Formula & Symmetry & Functional & Remark & Result \\
\hline
InZr$_{4}$GeN$_{2}$ & P-6m2 & MACE-MPA-0 (machine-learned potential) & - & cell volume (Z = 1) 133.8 Å³ \\
Sc2Hg3Sb4 & P-43m & r2SCAN & - & conventional cell volume (Z = 1) 287.3 Å³ \\
NaVO2(OH)2 & Fdd2 & r2SCAN & - & volume of the conventional unit cell (Z = 8) 702.7 Å³ \\
Ba2Hf2ZrO8 & C2/m & PBEsol & - & unit-cell volume (Z = 2) 418.9 Å³; volume per atom 16.11 Å³ \\
Lu$_{2}$KRbP$_{2}$O & I4mm & PBEsol & - & conventional cell volume (14 atoms) 337.9 Å³; volume per atom 24.14 Å³ \\
CrPtS2 & R-3m & HSE12s & doubtful: it relaxed to a cell whose proportions differ from the given one's by over 8% & unit-cell volume (hexagonal axes) 213.1 Å³; number of formula units Z 3 \\
monoclinic ZnAs$_{2}$ & - & LAK & - & unit cell volume (24 atoms) 589.2 Å³ \\
CuAlNBr & R3m & vdW-DF-cx & - & unit cell volume (hexagonal axes) 199.7 Å³; number of atoms in the cell 12 \\
AlGaCu$_{2}$Se$_{4}$ & C2 & PET-OMat-S (machine-learned potential) & - & volume of the unit cell 358.4 Å³; number of formula units Z 2 \\
Ge9Sn & Cm & GFN1-xTB (tight binding) & - & volume of the conventional unit cell 501.9 Å³; number of atoms in the cell 20 \\
Fr2PtSb2 & Cmcm & r2SCAN & - & volume of the conventional unit cell (20 atoms) 838.2 Å³ \\
LiNa$_{4}$F$_{5}$ & R-3m & PBE & - & volume of the conventional unit cell (hexagonal axes) 361.8 Å³; number of atoms in the cell 30 \\
GaMgCuCl$_{6}$ & Cc & r2SCAN & - & cell volume V 1350 Å³; number of atoms in the cell 36 \\
AlTiCe$_{2}$O$_{6}$ & P4/mmm & SevenNet-l3i5 (machine-learned potential) & - & unit-cell volume (10 atoms) 115.0 Å³; volume per atom 11.50 Å³ \\
Sn$_{2}$Si$_{3}$Ge$_{5}$ & R3m & PBEsol & - & cell volume (hexagonal axes) 721.3 Å³; number of atoms in the cell 30 \\
Ga$_{15}$In$_{2}$Mg$_{2}$ & R-3m & r2SCAN & - & volume of the conventional unit cell (hexagonal axes, 57 atoms) 1132 Å³ \\
Ti & P6/mmm & PBEsol & - & unit cell volume 49.25 Å³; number of atoms in the cell 3 \\
HgPbSTe & P3m1 & r2SCAN & - & unit cell volume 139.8 Å³; number of atoms in the cell 4 \\
Mn$_{3}$Ba$_{4}$O$_{10}$ & Cmce & r2SCAN & - & unit cell volume 950.0 Å³; number of atoms in the cell 68 \\
Na2Au2SeS & Amm2 & r2SCAN & - & conventional cell volume 290.6 Å³; number of formula units Z 2 \\
La$_{2}$Y$_{2}$PSbBi$_{2}$ & P2/m & HISS & - & volume of the conventional unit cell 250.4 Å³; number of atoms in the cell 8 \\
TiZr$_{2}$Hf$_{2}$O$_{10}$ & R-3m & SevenNet-l3i5 (machine-learned potential) & - & cell volume (hexagonal axes, 45 atoms) 486.0 Å³; volume per atom 10.80 Å³ \\
Be$_{4}$Se$_{3}$S & P-43m & LDA & - & unit cell volume 126.4 Å³; number of formula units Z 1 \\
Pb$_{5}$Sn$_{3}$Rh$_{4}$ & P-43m & PBEsol & - & unit-cell volume 273.1 Å³; number of formula units Z 1; volume per atom 22.76 Å³ \\
In$_{3}$AlPAs$_{3}$ & Pm & PBEsol & - & volume of the unit cell 208.0 Å³; number of formula units Z 1 \\
YCaLiF$_{6}$ & P-3 & r2SCAN & - & unit cell volume 205.0 Å³; number of formula units Z 2; volume per atom 11.39 Å³ \\
Rb$_{4}$HCl$_{3}$ & Cmmm & PBEsol & - & unit cell volume (16 atoms) 533.2 Å³ \\
Cs2HgTe2 & Ibam & MACE-MPA-0+D3(BJ) (machine-learned potential) & - & volume of the conventional unit cell 907.6 Å³; number of formula units Z 4 \\
Au3Ag3Sn2 & Pm & PBE & - & volume of the unit cell 156.3 Å³; number of formula units Z 1 \\
Rb4ZnBeO4 & I222 & HSE06 & - & unit cell volume (Z = 2) 362.0 Å³; volume per atom 18.10 Å³ \\
Ta$_{5}$C$_{3}$P$_{2}$ & R-3m & HSE12s & - & volume of the unit cell (hexagonal axes, 30 atoms) 382.1 Å³; volume per atom 12.74 Å³ \\
HfMoZrTi2N5 & Cm & r2SCAN & - & unit cell volume (20 atoms) 213.1 Å³; volume per atom 10.65 Å³ \\